First-principles data

r2SCAN+rVV10 gives trigonal Ni₂TeS₂ (P-3) a volume of the unit cell (60 atoms) of 1035 Å³.
SevenNet-l3i5 (machine-learned potential) gives orthorhombic HgZnSeTe (Pmm2) a unit cell volume of 119.9 Å³, a number of formula units Z of 1 and a volume per atom of 29.97 Å³.
r²SCAN gives orthorhombic MgFeRu (Imma) a conventional cell volume (12 atoms) of 182.4 Å³.
GGA-PBEsol gives hexagonal Dy₂Ni₂Te (P-6m2) a unit cell volume of 108.6 Å³, a number of atoms in the cell of 5 and a volume per atom of 21.71 Å³.
r²SCAN gives monoclinic ordered PbSe₀.₈₇₅Te₀.₁₂₅ (C2/m) a cell volume V (32 atoms) of 963.8 Å³.
BLYP gives orthorhombic HfVRe (Imma) a conventional cell volume of 207.1 Å³ and a number of formula units Z of 4.
MACE-MPA-0 (machine-learned potential) gives Cu3BiTe4 (Fmm2) a cell volume (32 atoms) of 943.7 Å³.
PET-OMat-S (machine-learned potential) gives tetragonal RhGa₄ (P-42₁c) a unit cell volume of 168.1 Å³, a number of atoms in the cell of 10 and a volume per atom of 16.81 Å³.
PET-OMAD-S (machine-learned potential) gives orthorhombic TiGaSi (Cmcm) a unit cell volume (12 atoms) of 176.2 Å³.
r²SCAN gives MgMoAl2 (I4/mmm) a cell volume (8 atoms) of 125.0 Å³ and a volume per atom of 15.62 Å³.
PBE+D3 predicts that NdAlO3 (R-3c) has a conventional cell volume (hexagonal axes, 30 atoms) of 319.8 Å³.
GGA-PBE gives orthorhombic TiSnO₄ (Pmma) a volume of the conventional unit cell of 325.1 Å³ and a number of atoms in the cell of 12.
GGA-PBEsol gives Ca4Pt4AlCd (Pmmm) a unit-cell volume of 213.9 Å³ and a number of atoms in the cell of 10.
SOGGA gives cubic PtIn₂ (Fm-3m) a unit cell volume of 256.1 Å³ and a number of formula units Z of 4.
r²SCAN predicts that monoclinic Zr₂WN₄ (Cm) has a unit cell volume of 525.8 Å³ and a number of atoms in the cell of 42.
r²SCAN predicts that antiperovskite Y₃AlC has a unit cell volume of 116.7 Å³ and a number of formula units Z of 1.
LDA predicts that tetragonal CaFCl (P4/nmm) has a unit cell volume (Z = 2) of 94.75 Å³ and a volume per atom of 15.79 Å³.
r2SCAN+rVV10 gives monoclinic InZr₂Te₄ (P2/m) a volume of the conventional unit cell (7 atoms) of 231.3 Å³ and a volume per atom of 33.04 Å³.
r²SCAN predicts that tetragonal Ba₂SbBr (P4/mmm) has a unit-cell volume of 167.8 Å³ and a number of atoms in the cell of 4.
r²SCAN gives Cd3HgS2Te2 (P3m1) a unit cell volume of 241.6 Å³, a number of formula units Z of 1 and a volume per atom of 30.20 Å³.
r2SCAN+rVV10 gives trigonal Am₃N₂ (P-3m1) a cell volume of 97.00 Å³ and a number of formula units Z of 1.
GGA-PBE gives hexagonal PrZn₃P₃ (P6₃/mmc) a volume of the conventional unit cell of 287.6 Å³ and a number of atoms in the cell of 14.
RPBE gives rhombohedral CoNiGe₂Si₂ (R-3m) a conventional cell volume (hexagonal axes) of 265.3 Å³ and a number of formula units Z of 3.
r2SCAN+rVV10 gives monoclinic C₁₂H₁₆N₂ (P2₁/c) a unit cell volume (Z = 2) of 523.2 Å³.
optB86b-vdW predicts that VCu (P4/mmm) has a unit cell volume (Z = 1) of 24.59 Å³ and a volume per atom of 12.30 Å³.
r2SCAN+rVV10 gives trigonal SnGeTe₃ (P-31m) a cell volume (Z = 2) of 318.5 Å³.
optB88-vdW predicts that tetragonal MgScHf (P4/nmm) has a conventional cell volume of 135.3 Å³, a number of atoms in the cell of 6 and a volume per atom of 22.55 Å³.
SevenNet-0 (machine-learned potential) gives monoclinic IrCoSi₂ (P2₁) a cell volume V (Z = 2) of 99.30 Å³.
GGA-PBEsol gives hexagonal CeNiSi (P6₃/mmc) a cell volume (6 atoms) of 108.2 Å³ and a volume per atom of 18.03 Å³.
r2SCANh gives rhombohedral PoTe₁₅O₄₈ (R-3) a volume of the unit cell (hexagonal axes, Z = 3) of 2210 Å³.
r2SCAN+D3(BJ) predicts that rhombohedral Cu₂MoBr₆ (R-3) has a volume of the unit cell (hexagonal axes, Z = 3) of 691.5 Å³.
r²SCAN predicts that Cs2InAlO4 (I-4) has a volume of the unit cell of 303.2 Å³ and a number of formula units Z of 2.